FeHNiO6Te (P21, No. 4) by r2SCAN+U => conventional cell volume 198.6 Å³, number of atoms in the cell 20, volume per atom 9.930 Å³
SrCaHg2Sn2 (P3m1) by PET-OMAD-S (machine-learned potential) => cell volume 159.8 Å³, number of formula units Z 1, volume per atom 26.63 Å³
PdSn2Y (Cmcm, No. 63) by r²SCAN => conventional cell volume 363.2 Å³, number of formula units Z 4, volume per atom 22.70 Å³
GePt4V (P-6m2, No. 187) by AM05 => volume of the unit cell (6 atoms) 88.30 Å³
BIn2N5Sc2 (R3m, No. 160) by HSE => unit cell volume (hexagonal axes, Z = 3) 317.6 Å³, volume per atom 10.59 Å³
MgNi9Y2 (R3m, No. 160) by SevenNet-0 (machine-learned potential) => cell volume V (hexagonal axes) 500.0 Å³, number of formula units Z 3, volume per atom 13.89 Å³
Ge2Nb3 (P4/mbm, No. 127) by r²SCAN => cell volume V 167.4 Å³, number of formula units Z 2
AgCuSe2 (P21/c) by r2SCANh => unit-cell volume 326.6 Å³, number of atoms in the cell 16
Rb2TiSeS2 (Cmcm) by r2SCAN+rVV10 => cell volume V (24 atoms) 690.0 Å³
BaIn2Pt (Cmcm, No. 63) by GGA-PBE => cell volume V (Z = 4) 440.8 Å³, volume per atom 27.55 Å³
Ag2CaS2Se2Si (C2, No. 5) by optB86b-vdW => conventional cell volume (16 atoms) 358.6 Å³, volume per atom 22.41 Å³
CSZr2 MAX phase by PET-OMAD-S (machine-learned potential) => unit cell volume (Z = 2) 120.2 Å³, volume per atom 15.03 Å³
Zr2AlC (C2/m) by r²SCAN => unit cell volume (Z = 2) 138.5 Å³
Ag2GaSc4Zn (R-3m, No. 166) by MACE-MPA-0 (machine-learned potential) => conventional cell volume (hexagonal axes, 24 atoms) 472.0 Å³
CsO8ScSe2 (P-3m1, No. 164) by MS2 => conventional cell volume 229.4 Å³, number of atoms in the cell 12
MnNd2O6Pd (P21/c, No. 14) by r2SCAN+U => cell volume (Z = 2) 247.0 Å³